CsRb2NbSe3Te in Cm; AM05; cell volume per atom 40.3 A^3/atom
yttrium nickel phosphide Y2NiP in Amm2; r²SCAN; ħω_p 2.82 eV; root mean square (RMS) electron velocity on the Fermi surface 3.16 ×10⁵ m/s; resistivity–mean free path product (ρλ) 21.4 ×10⁻¹⁶ Ω m²; minimum plasma energy ħω_p 1.93 eV; largest principal plasma frequency 3.79 eV; ρ × λ (best axis) 13.1 ×10⁻¹⁶ Ω m²